DFT results

RbNaMgBr4 (P21/m, monoclinic) / r2SCAN+rVV10 shifted to the HSE06 gap / refractive index at 589 nm for light polarized along b 1.70 / n(589 nm) at 5° from the a axis 1.70 / principal refractive index at 589 nm (axis nearly normal to the ab plane) 1.71
LaNi2P2 (I4/mmm, tetragonal), (001) face, a half layer of La termination above P / r2SCAN meta-GGA / directionally averaged tensile surface stress 1.3 N/m